Simulation summary

Task: estimate the DFT (r2SCAN) result for GeBi2S2Te2 (space group I-4m2, No. 119).
Answer: unit-cell volume (Z = 2) 418.4 Å³

Task: estimate the r²SCAN+rVV10 result for AuPClF3 (space group P21/m, No. 11).
Answer: unit-cell volume (12 atoms) 215.2 Å³

Q: What does DFT (r2SCAN) give for MnCr2S4 (manganese thiochromite) (space group C2/m, No. 12)?
A: The unit-cell volume is 248.8 Å³, the number of atoms in the cell is 14 and the volume per atom is 17.77 Å³.

Task: estimate the SevenNet-0 (machine-learned potential) result for ZnPtSrBa (space group R3m, No. 160).
Answer: unit-cell volume (hexagonal axes) 439.6 Å³ and number of atoms in the cell 12

Task: estimate the DFT-PBE result for Ni6SrBa2P6 (space group Immm, No. 71).
Answer: unit-cell volume (Z = 2) 538.5 Å³

Task: estimate the r²SCAN+D3(BJ)+SOC result for Ta3TeI7 (space group P63mc, No. 186).
Answer: unit-cell volume 708.3 Å³ and number of formula units Z 2

Q: What does DFT (r2SCAN) give for SrZnPF (space group P4/nmm)?
A: The unit-cell volume (8 atoms) is 145.2 Å³.

Task: estimate the PET-OMat-S (machine-learned potential) result for ZnCd (space group P-6m2, No. 187) (remark: doubtful: it relaxed to a cell whose proportions differ from the given one's by over 8%).
Answer: unit-cell volume (2 atoms) 38.33 Å³

Q: What does SevenNet-0 (machine-learned potential) give for AuAgCu8 (space group P2/m, No. 10)?
A: The unit-cell volume is 133.0 Å³ and the number of atoms in the cell is 10.

Task: estimate the DFT (r2SCAN) result for SnSiO4 (space group F-43m, No. 216).
Answer: unit-cell volume 534.0 Å³, number of atoms in the cell 24 and volume per atom 22.25 Å³

Q: What does DFT (r2SCAN) give for Sr2Ca2Cu3GaO9 (space group Ima2)?
A: The unit-cell volume (68 atoms) is 848.0 Å³.

Q: What does DFT (r2SCAN) give for Si3Bi4 (space group P-43m, No. 215)?
A: The unit-cell volume (7 atoms) is 219.3 Å³ and the volume per atom is 31.33 Å³.

Q: What does DFT-PBE give for Ni7FeMn6 (space group P4/mmm, No. 123)?
A: The unit-cell volume (Z = 1) is 172.5 Å³.

Task: estimate the r²SCAN+rVV10 result for AgZn2InSe4 (space group P-3m1).
Answer: unit-cell volume (16 atoms) 359.5 Å³ and volume per atom 22.47 Å³

Task: estimate the hybrid DFT (HSE06) result for Ag4InBi (space group F-43m).
Answer: unit-cell volume 508.6 Å³, number of formula units Z 4 and volume per atom 21.19 Å³

Task: estimate the DFT (r2SCAN) result for AuMn2Se4 (space group Fd-3m, No. 227).
Answer: unit-cell volume (56 atoms) 1232 Å³